compound	space group	method	formation energy with respect to competing phases [meV atom⁻¹]
Si9C9F	P-3m1	r²SCAN+rVV10	34